compound, symmetry, method, result
BaAuSb2, Cmcm, r2SCAN+rVV10, density of states at the Fermi energy 0.34 per eV per atom
SrGe2, R-3m, DFT (r2SCAN), plasma frequency ωp 1.68 eV; rms band velocity at the Fermi level 4.56 ×10⁵ m/s; figure of merit ρ0λ 92.7 ×10⁻¹⁶ Ω m²; minimum plasma energy ħω_p 1.42 eV; max. plasma freq. 2.11 eV; ρλ product along the best axis 71.6 ×10⁻¹⁶ Ω m²
LaHf2Sn, Cmcm, DFT (r2SCAN), modulus of elasticity in shear 43.4 GPa; elastic modulus (E) 109 GPa; lateral contraction ratio ν 0.26; calculated density 9.30 g/cm³; bulk modulus −V(∂P/∂V) 74.1 GPa; universal anisotropy index A^U 0.70
Ag2ScAlO4, P-3m1, DFT (r2SCAN), valence-band separation Ev1 − Ev2 0.05 eV
Cu2ZrF8, I222, r2SCAN and HSE06, frequency of the strongest IR mode 457 cm⁻¹; integrated intensity of the strongest infrared absorption band 946 km/mol; total IR intensity 3430 km/mol; highest LO frequency of the IR-active modes 620 cm⁻¹
Gd2TiO5, P21/c, DFT (r2SCAN), elastic stiffness C44 54.9 GPa; elastic stiffness C55 14.7 GPa; elastic stiffness C66 65.1 GPa; elastic stiffness C15 23.2 GPa; elastic stiffness C25 1.6 GPa; elastic stiffness C35 -11.9 GPa
AgBe4Cd3Sn8P16, I-4, DFT (r2SCAN), calculated density 4.47 g/cm³; energy above the lowest-energy combination of other phases 54 meV per atom; cohesion energy 3.34 eV/atom; N(EF) 0.15 per eV per atom
C15H11NO2, P21, hybrid DFT (HSE06), calculated band gap 2.7 eV
Sr2LaInTe4, P2/m, r2SCAN and r2SCAN+rVV10, highest LO frequency of the IR-active modes 163 cm⁻¹
TaW2GeSi5, I4mm, DFT (r2SCAN), volume per atom 14 Å3/atom
SrPb2CrCl8, P2/m, r2SCAN+U+rVV10, hull distance 85 meV per atom; calculated density 3.98 g/cm³; ΔEf with SOC -1.610 eV/atom
Zr4BN, R-3m, DFT (r2SCAN), average surface energy γ_avg of the Wulff particle 1.70 J/m^2; flatness of the equilibrium crystal habit 1.256; elongation ratio of the Wulff shape 1; formation energy at a particle size of 5 nm -0.557 eV/atom